Ti4Ru3Cu3 (Pmma); r²SCAN; magnetic moment: 0.00 μB/formula unit
Ni4TiGeO8 (F-43m); DFT-LDA (remark: not the ground state); total spin moment per formula unit: 8.00 μB
Ag2ZnSnS4 (I-42m); HSE06+D3; total magnetic moment: 0.00 μB per formula unit
RbMg(CO3)2 (C2/c); r²SCAN; total spin moment: 1.0 μB/formula unit